{"formula": "Ni6TiP4", "sg": "P-6m2", "xc": "rVV10", "unit cell volume (11 atoms) [Å³]": 132.8}
{"formula": "Cd2Mg2Ca", "sg": "I4/mmm", "xc": "r2SCAN meta-GGA", "unit cell volume (10 atoms) [Å³]": 256.0, "volume per atom [Å³]": 25.60}
{"formula": "HfEuO3Cl", "sg": "C2/m", "xc": "r2SCAN meta-GGA", "unit cell volume [Å³]": 403.4, "number of formula units Z": 4}
{"formula": "Cu3Ti2", "sg": "I4/mmm", "xc": "EAM (force field)", "unit cell volume [Å³]": 142.2, "number of formula units Z": 2}
{"formula": "Cd3MgTe4", "sg": "I-42m", "xc": "HSE06 hybrid DFT", "unit cell volume (16 atoms) [Å³]": 558.4}
{"formula": "zinc selenide", "sg": "Fm-3m", "xc": "RPBE", "unit cell volume [Å³]": 160.7, "number of atoms in the cell": 8}
{"formula": "CuY2La", "sg": "P4mm", "xc": "HSE06 hybrid DFT", "unit cell volume (4 atoms) [Å³]": 117.1}
{"formula": "Hf2Ir2Co2InSi", "sg": "P-4m2", "xc": "DFT (PBEsol)", "unit cell volume [Å³]": 120.7, "number of formula units Z": 1}